With PET-MAD-S 1.6 (machine-learned potential), we obtain for AuLaSi (Pmmm, no. 47) a formation energy of -0.9 eV/atom. As measured, HfO2 (phase not stated) has a Poisson's ratio of 0.25 (bulk value). With GGA-PBEsol, we obtain for HfO2 (C2/m) (remark: doubtful: two programs disagree under PBEsol) a Poisson's ratio (Hill average) of 0.366 and a longitudinal speed of sound in a polycrystal of 5.613 km/s.